DFT results

## Ca$_2$RuIrSi$_2$ (P-4m2)
r2SCAN results
cell volume V: 118.9 Å³
number of formula units Z: 1